Within r2SCAN, Hf3N2 [Immm] is found to have a density of 13.43 g/cm³, an energy relative to the most stable decomposition products of 73 meV per atom, a cohesive energy per atom of 7.27 eV per atom and an electronic DOS g(EF) of 0.42 per eV per atom.
Within r2SCAN, O3 Sr1 V1 [R3̄m] is found to have a net magnetization of 0.00 μ_B/atom.
Ga₀.₂₅In₀.₇₅P/Al₀.₄₃₇₅Ga₀.₅₆₂₅As₀.₈₁₂₅P₀.₁₈₇₅ on a (001) GaAs substrate was studied in HSE06 + spin-orbit coupling, where its conduction band step from Ga0.25In0.75P to Al0.4375Ga0.5625As0.8125P0.1875 equals 0.398 eV, its valence band step from Al0.4375Ga0.5625As0.8125P0.1875 to Ga0.25In0.75P equals -0.103 eV, its theoretical band gap of Ga0.25In0.75P equals 1.615 eV and its theoretical band gap of Al₀.₄₃₇₅Ga₀.₅₆₂₅As₀.₈₁₂₅P₀.₁₈₇₅ equals 1.910 eV.
BaMn3(PO4)3 [Imma] (at 600 K) was studied in r2SCAN+U, where its median heat-carrier MFP equals 11 nm, its median group velocity of heat-carrying phonons equals 2.7 km/s and its median phonon lifetime (heat-carrying modes) equals 3.3 ps.